r2SCAN meta-GGA gives monoclinic silver bismuth oxide (Ag2BiO3) (Pc, monoclinic) a volume of the unit cell of 365.2 Å³ and a number of atoms in the cell of 24.
r2SCAN+rVV10 gives monoclinic gallium chromium telluride (Ga3CrTe6) (P21/m, monoclinic) a volume of the unit cell (Z = 2) of 606.4 Å³.
r2SCAN meta-GGA predicts that triclinic Cu2GeO5 (P-1, triclinic) has a volume of the unit cell of 329.0 Å³, a number of formula units Z of 4 and a volume per atom of 10.28 Å³.
DFT (PBEsol) predicts that tetragonal ReFe4Co4Ni intermetallic (P4mm, tetragonal) has a volume of the unit cell (Z = 1) of 112.0 Å³ and a volume per atom of 11.20 Å³.
r2SCAN+U gives monoclinic copper tantalum oxide (Cu2Ta4O11) (P21, monoclinic) a volume of the unit cell of 419.6 Å³ and a number of atoms in the cell of 34.
r2SCAN meta-GGA gives tetragonal strontium hafnium tantalum oxide (Sr2HfTa3O7) (I4mm, tetragonal) a volume of the unit cell (26 atoms) of 363.5 Å³ and a volume per atom of 13.98 Å³.
PET-OMat-S (machine-learned potential) predicts that Ni4InSn7 (Amm2) has a volume of the unit cell (Z = 2) of 461.8 Å³.
MS-B86bl gives monoclinic K2Cd2STeSe (Cm, monoclinic) a volume of the unit cell of 470.4 Å³ and a number of formula units Z of 2.
GAM predicts that tetragonal Ti3Fe2Pd intermetallic (P4/mmm, tetragonal) has a volume of the unit cell of 83.47 Å³, a number of atoms in the cell of 6 and a volume per atom of 13.91 Å³.
PBE+D3 predicts that cubic praseodymium ruthenium phosphide (PrRu4P12) (Im-3, cubic) has a volume of the unit cell (34 atoms) of 516.1 Å³ and a volume per atom of 15.18 Å³.
HSE06 hybrid DFT gives monoclinic BaCu2Ga intermetallic (C2/m, monoclinic) a volume of the unit cell (8 atoms) of 185.1 Å³.
DFT (PBEsol) predicts that rock-salt NaCl (Fm-3m) has a volume of the unit cell of 175.1 Å³, a number of atoms in the cell of 8 and a volume per atom of 21.89 Å³.
r2SCAN+rVV10 gives trigonal zinc scandium telluride (Zn2ScTe4) (P-3m1, trigonal) a volume of the unit cell (Z = 1) of 205.7 Å³ and a volume per atom of 29.39 Å³.
r2SCAN+D4 predicts that orthorhombic CuHgSBr (Pmc21, orthorhombic) has a volume of the unit cell of 377.1 Å³, a number of atoms in the cell of 16 and a volume per atom of 23.57 Å³.
r2SCAN+rVV10 predicts that tetragonal magnesium manganese telluride (MgMn2Te3) (I-4m2, tetragonal) has a volume of the unit cell of 380.5 Å³ and a number of formula units Z of 2.
DFT (PBEsol) gives monoclinic Au2CuSn4 intermetallic (C2/m, monoclinic) a volume of the unit cell (Z = 2) of 308.7 Å³.
r2SCAN+rVV10 gives orthorhombic silicon monoselenide (SiSe) (Pnma, orthorhombic) a volume of the unit cell of 176.5 Å³, a number of atoms in the cell of 8 and a volume per atom of 22.06 Å³.
r2SCAN meta-GGA gives Sr2Sc2O5 (Ima2) a volume of the unit cell (36 atoms) of 536.0 Å³.
HSE06 hybrid DFT gives orthorhombic ZrPb intermetallic (Cmcm, orthorhombic) a volume of the unit cell (8 atoms) of 195.7 Å³.
HISS gives tetragonal RuCo2Ir2ZnGa2 (P4mm, tetragonal) a volume of the unit cell of 106.5 Å³ and a number of atoms in the cell of 8.
PBE+D3(BJ) predicts that CdMg3O4 (P4mm) has a volume of the unit cell of 98.19 Å³ and a number of formula units Z of 1.
r2SCAN meta-GGA predicts that Bi16AuZr15O56 (P1) has a volume of the unit cell (88 atoms) of 1302 Å³.
r2SCAN meta-GGA predicts that tetragonal Ti2AuAl intermetallic (I4/mmm, tetragonal) has a volume of the unit cell (8 atoms) of 129.3 Å³.
r2SCAN meta-GGA predicts that Mg2IrH3 (P4/mmm) has a volume of the unit cell of 134.2 Å³ and a number of atoms in the cell of 12.